Calculations on W (110) (Im-3m)/Na (110) (Im-3m) with r2SCAN+rVV10 yield a work per unit area to separate the interface into two free surfaces of 1.45 J/m2, a minimum interfacial distance of 2.97 Å and a Φ(film) − Φ(substrate) of 2.05 eV.
Calculations on Au(111) on LaScO3(001) (orthorhombic perovskite structure) with r2SCAN+rVV10 (remark: this method failed a lab check: a work of adhesion's change between two substrates) yield a reversible work per unit area to separate the interface into two free surfaces of 0.860 J/m2, a work of adhesion W_ad (at most 2γ_metal) of 0.857 J/m2 and an angle of contact of 107 degrees.
With r2SCAN+rVV10, we obtain for VIr3 (111) (Pm-3m)/ScB12 (111) (Fm-3m) a work per unit area to separate the interface into two free surfaces of 6.11 J/m2, a minimum interfacial distance of 2.22 Å and a Φ(film) − Φ(substrate) of -0.503 eV.
Calculations on NaF (100) (Fm-3m)/HgCdTe2 (112) (P-4m2) [zincblende (110)], lattice match 2 with r2SCAN+rVV10 yield a work per unit area to separate the interface into two free surfaces of 0.155 J/m2, a minimum interfacial distance of 2.38 Å and an interface dipole potential of -1.37 eV.
Calculations on Pt (100) (Fm-3m)/InAs (100) (F-43m) with r2SCAN+rVV10 (remark: this method failed a lab check: work of separation) yield a work per unit area to separate the interface into two free surfaces of 3.61 J/m2.
With r2SCAN+rVV10, we obtain for TlBiS2 (10-14) (R-3m)/Ge (110) (Fd-3m), lattice match 2 a work per unit area to separate the interface into two free surfaces of 0.846 J/m2, a minimum interfacial distance of 2.27 Å and an interface dipole potential of -0.440 eV.
Calculations on Ti (0001) (P6_3/mmc)/CdSe (110) (F-43m) with r2SCAN+rVV10 (remark: this method failed a lab check: work of separation) yield a work per unit area to separate the interface into two free surfaces of 2.34 J/m2.
With r2SCAN+rVV10, we obtain for Hf (0001) (P6_3/mmc)/MgSe2 (100) (Pa-3) (remark: this method failed a lab check: work of separation) a work per unit area to separate the interface into two free surfaces of 3.10 J/m2.